Simulation summary

rev-vdW-DF2 run on La3GaI4 (Immm) finished: conventional cell volume = 612.2 Å³, number of formula units Z = 2, volume per atom = 38.26 Å³
r2SCAN run on Li₅PrO₄ (I4̄) finished: conventional cell volume (20 atoms) = 192.2 Å³
MACE-MPA-0 (machine-learned potential) run on HfSc₂Ru₃ (P4/mmm) finished: conventional cell volume (Z = 1) = 100.7 Å³
vdW-DF-cx run on V2Mo3Te10 (C2/m) finished: conventional cell volume (30 atoms) = 727.2 Å³
PET-MAD-S 1.6 (machine-learned potential) run on hexagonal close-packed K finished: conventional cell volume (2 atoms) = 153.3 Å³
r²SCAN+rVV10 run on KHgSb (P6₃/mmc) finished: conventional cell volume (Z = 2) = 200.8 Å³
LDA run on Mg₅Se₄Te (R3m) finished: conventional cell volume (hexagonal axes) = 817.3 Å³, number of atoms in the cell = 30
MACE-MPA-0 (machine-learned potential) run on ZrWGe (I4/mmm) finished: conventional cell volume = 214.6 Å³, number of formula units Z = 4
r²SCAN+rVV10 run on RbAuPuSe₃ (Cmcm) finished: conventional cell volume (24 atoms) = 669.6 Å³
r2SCAN run on Zr₂Ge₃ (Immm) finished: conventional cell volume (10 atoms) = 188.0 Å³, volume per atom = 18.80 Å³
CHGNet 0.3.0 (machine-learned potential) run on tetragonal rutile VO₂ (remark: doubtful: it relaxed to a cell whose proportions differ from the given one's by over 8%) finished: conventional cell volume = 61.79 Å³, number of atoms in the cell = 6
r²SCAN+U run on K2NiF4-type Sr₂MnO₄ finished: conventional cell volume = 179.3 Å³, number of atoms in the cell = 14
r2SCAN run on La₃Ir (Pnma) finished: conventional cell volume = 509.1 Å³, number of atoms in the cell = 16
PET-OMAD-S (machine-learned potential) run on Mo2AsP (Pmc21) finished: conventional cell volume = 120.3 Å³, number of formula units Z = 2
PBEsol run on SrBrCl (F4̄3m) finished: conventional cell volume = 360.2 Å³, number of atoms in the cell = 12
r²SCAN+rVV10 run on KSb₂Se₄ (P1̄) finished: conventional cell volume = 408.1 Å³, number of formula units Z = 2, volume per atom = 29.15 Å³
PET-MAD-S 1.6 (machine-learned potential) run on CdSnAs₂ (Fdd2) finished: conventional cell volume = 907.8 Å³, number of atoms in the cell = 32
HISS run on Mg₅Ag₆In (Immm) finished: conventional cell volume (24 atoms) = 447.0 Å³, volume per atom = 18.62 Å³
r2SCAN run on Al₅P₂As₃ (Imm2) finished: conventional cell volume (20 atoms) = 437.4 Å³
PET-OMAD-S (machine-learned potential) run on MgScAu2Si2 (P-6m2) finished: conventional cell volume (6 atoms) = 102.6 Å³, volume per atom = 17.09 Å³
r2SCAN run on Al2PAs (P21/m) finished: conventional cell volume = 179.2 Å³, number of atoms in the cell = 8
TM run on Cs₂TaOCl₅ (I4mm) finished: conventional cell volume (Z = 2) = 513.9 Å³
optB86b-vdW run on Pt₂Se₃ (R3̄m) finished: conventional cell volume (hexagonal axes) = 605.7 Å³, number of formula units Z = 6
PBEsol run on Sc₂RuRhCo₄C₂ (I4/mmm) finished: conventional cell volume (20 atoms) = 230.5 Å³
r2SCAN run on K₂Pb₂BiSb (P3m1) finished: conventional cell volume = 235.3 Å³, number of formula units Z = 1, volume per atom = 39.21 Å³
r²SCAN+rVV10 run on MgSrRh₄ (F4̄3m) finished: conventional cell volume = 416.7 Å³, number of atoms in the cell = 24
r²SCAN+U run on AgWF₈ (P2₁) finished: conventional cell volume (Z = 2) = 282.4 Å³
LDA run on O3-NaScO2 (R-3m) finished: conventional cell volume (hexagonal axes, Z = 3) = 133.7 Å³, volume per atom = 11.14 Å³
WC run on NaAlSi (P4/nmm) finished: conventional cell volume (Z = 2) = 124.2 Å³
PBEsol run on Mg₂Co₃O₈ (C2/m) finished: conventional cell volume (Z = 2) = 249.4 Å³
PET-MAD-S 1.6 (machine-learned potential) run on Ge₈SnSi (Cm) finished: conventional cell volume (20 atoms) = 474.8 Å³, volume per atom = 23.74 Å³
r2SCAN run on LuCo₂Ge₂ (I4/mmm) finished: conventional cell volume (10 atoms) = 150.2 Å³, volume per atom = 15.02 Å³